With OFR2, we obtain for a neutral Cu-on-Sc antisite in Mg2ScCu [P4mm] (32-atom cell, from the pure elements) (remark: doubtful: it includes the strain energy of another functional's geometry) a formation energy of 1.11 eV.
With DFT (PBEsol), we obtain for a neutral vacancy on the palladium sublattice (v_Pd) in tetragonal Mo₂PdV₃ [P4/mmm, #123] (24-atom cell, chemical potentials of the pure elements) a formation energy of 2.39 eV.
Calculations on a neutral H interstitial in Pt8Cu [I4/mmm] (27-atom cell, Pt-rich) with SG4 (remark: doubtful: it includes the strain energy of another functional's geometry) yield a formation energy of 0.31 eV.
With PET-OMAD-S (machine-learned potential), we obtain for a neutral vacancy on the germanium sublattice (V_Ge) in hexagonal AlBaGe [P6₃/mmc, #194] (48-atom cell, chemical potentials of the pure elements) a formation energy of 2.34 eV.
With DFT (r2SCAN), we obtain for a neutral vacancy on the oxygen sublattice (V_O) in cubic lanthanum zirconate [Fd3̄m, #227] (Wyckoff position 48f (0.42, 0.12, 0.12), in the O-rich limit) a formation energy of 6.60 eV.
Calculations on a neutral vacancy on the germanium sublattice (V_Ge) (9-fold site) in monoclinic Ge₂PdSr₂ [C2/m, #12] (30-atom cell, chemical potentials of the pure elements) with PET-OMat-S (machine-learned potential) yield a formation energy of 1.35 eV.
Calculations on neutral antisite phosphorus on the antimony sublattice (P_Sb) in triclinic antimony phosphide [P1̄, #2] (36-atom cell, P-rich growth conditions) with r²SCAN+D3(BJ) (remark: doubtful: the cells may differ in a second way, such as a distortion that only some of them made, so their differences needn't come from the stated change) yield a formation energy of 0.26 eV.
With r²SCAN+rVV10, we obtain for a neutral Ag vacancy in Ba4CuAgBi2 [P4/mmm] (Ag-rich) a formation energy of 0.00 eV.
Calculations on a neutral vacancy on the hydrogen sublattice (V_H) in monoclinic C₂H₆BaN₈O₄ [C2/c, #15] (Wyckoff position 8f (0.24, 0.43, 0.59), in the H-rich limit) with r²SCAN+rVV10 yield a formation energy of 2.71 eV.
With hybrid DFT (HSE06), we obtain for neutral antisite cadmium on the indium sublattice (Cd_In) (site 2 of 2) in rhombohedral CdIn₂O₆Sn [R3, #146] (30-atom cell, chemical potentials of the pure elements) (remark: doubtful: it includes the strain energy of another functional's geometry) a formation energy of 3.78 eV.
Calculations on a neutral Sb-on-In antisite (site 3 of 6) in In6P2As3Sb [P3m1] (36-atom cell, from the pure elements) with DFT (r2SCAN) (remark: doubtful) yield a formation energy of 0.37 eV.
Calculations on neutral antisite aluminum on the indium sublattice (Al_In) in tetragonal Al₂BInN₄ [P4̄2m, #111] (32-atom cell, chemical potentials of the pure elements) with DFT (r2SCAN) yield a formation energy of -3.85 eV.